According to GFN1-xTB (tight binding), Mo2SSe3 in P-6m2 (remark: doubtful: it relaxed to a cell whose proportions differ from the given one's by over 8%) has a unit-cell volume of 235.3 Å³ and a number of atoms in the cell of 12.
According to SevenNet-0 (machine-learned potential), MgZn3S4 in No. 221 has a volume of the unit cell of 136.2 Å³ and a number of formula units Z of 1.
At the PW91 level, SrAl2B2S7 in No. 155 shows a unit cell volume (hexagonal axes, 36 atoms) of 976.6 Å³ and a volume per atom of 27.13 Å³.
At the PBEsol level, Ag2H2OTe in No. 6 shows a conventional cell volume (Z = 1) of 95.93 Å³.